Computed values

Q: What does r2SCAN meta-GGA give for Y5HfIr6 (Cmmm)?
A: The Y 4d partial density of states at the Fermi level per eV per Y atom is 0.17, the Hf 5d partial density of states at the Fermi level per eV per Hf atom is 0.22 and the Ir 5d partial density of states at the Fermi level per eV per Ir atom is 0.39.

Q: What does r2SCAN meta-GGA give for Ca2NpIr3 (R-3m, no. 166)?
A: The Ca 3d partial density of states at the Fermi level per eV per Ca atom is 0.24, the Np 6d partial density of states at the Fermi level per eV per Np atom is 0.65, the Np 5f partial density of states at the Fermi level per eV per Np atom is 1.38 and the Ir 5d partial density of states at the Fermi level per eV per Ir atom is 0.42.

Q: What does r2SCAN meta-GGA give for CaPdSi (P213, no. 198)?
A: The Ca 3d partial density of states at the Fermi level per eV per Ca atom is 0.18, the Pd 4d partial density of states at the Fermi level per eV per Pd atom is 0.092 and the Si 3p partial density of states at the Fermi level per eV per Si atom is 0.30.

Task: estimate the r2SCAN meta-GGA result for Y2CoIrAl4 (Amm2).
Answer: Y 4d partial density of states at the Fermi level per eV per Y atom 0.79, Co 3d partial density of states at the Fermi level per eV per Co atom 0.99, Ir 5d partial density of states at the Fermi level per eV per Ir atom 0.37 and Al 3p partial density of states at the Fermi level per eV per Al atom 0.45